Calculated properties

formula; space group; theory; result
In2GaTiBr6; P-1; HSE06; max abs(m) in Ti atomic spheres 0.86 μ_B
TlFeF6; P-31c; HSE06; max abs(m) in Fe atomic spheres 4.13 μ_B
Ba4Mn3O7(BO3); Amm2; HSE06; max abs(m) in Mn atomic spheres 3.33 μ_B
Eu2GdUO6; Fm-3m; HSE06; "max abs(m) in Eu atomic spheres 6.94 μ_B; max abs(m) in Gd atomic spheres 6.83 μ_B; max abs(m) in U atomic spheres 0.86 μ_B"